According to r2SCAN+rVV10, Tl₂USbTe₄ in P2/m, #10 has a sizes of spin moments (with spin-orbit coupling, U) of 2.55 μB.

At the r2SCAN+rVV10 level, ZrTiTe₃ in P2₁/m, #11 shows a sizes of spin moments (with spin-orbit coupling, Ti) of 0.77 μB.

According to r2SCAN+U, CsTl2NpI8 in P-1 has a sizes of spin moments (with spin-orbit coupling, Np) of 3.02 μB and a net spin moment (with spin-orbit coupling) of 3.10 μB per formula unit.

According to r2SCAN meta-GGA, AcCuIrO₅ in P1̄, #2 has a sizes of spin moments (with spin-orbit coupling, Cu) of 0.49 μB and a sizes of spin moments (with spin-orbit coupling, Ir) of 0.66 μB.

At the r2SCAN+U level, LiAgPuF₆ in P3̄1c, #163 shows a sizes of spin moments (with spin-orbit coupling, Pu) of 3.37 μB and a net spin moment (with spin-orbit coupling) of 3.86 μB per formula unit.

At the r2SCAN meta-GGA level, Co₃Ir in P6₃/mmc, #194 shows a sizes of spin moments (with spin-orbit coupling, Co) of 2.02 μB, a sizes of spin moments (with spin-orbit coupling, Ir) of 0.80 μB and a net spin moment (with spin-orbit coupling) of 6.45 μB per formula unit.

At the r2SCAN+U level, K2SrPuBr6 in P21/c shows a sizes of spin moments (with spin-orbit coupling, Pu) of 5.44 μB and a net spin moment (with spin-orbit coupling) of 5.87 μB per formula unit.

At the r2SCAN+rVV10 level, NiPt₅Te₁₂ in C2/m, #12 shows a sizes of spin moments (with spin-orbit coupling, Ni) of 0.41 μB.

According to r2SCAN meta-GGA, ZrW₃Fe₈ in P3m1, #156 has a sizes of spin moments (with spin-orbit coupling, Zr) of 0.29 μB and a net spin moment (with spin-orbit coupling) of 19.71 μB per formula unit.

According to r2SCAN+rVV10, FeTa₂S₅ in Cmcm, #63 has a sizes of spin moments (with spin-orbit coupling, Fe) of 1.98 μB.

According to r2SCAN+rVV10, LiAgNpCl₆ in P3̄1c, #163 has a sizes of spin moments (with spin-orbit coupling, Np) of 2.72 μB.

According to r2SCAN meta-GGA, CeAcSbO₂ in I4mm, #107 has a sizes of spin moments (with spin-orbit coupling, Ce) of 0.62 μB.